According to r2SCAN+rVV10, Cd2SnGeAs4 (I-4) (at 300 K) has a median MFP of heat-carrying phonons of 250 nm, a median phonon group velocity (heat-carrying modes) of 2.1 km s⁻¹ and a κ-weighted median phonon relaxation time of 100 ps.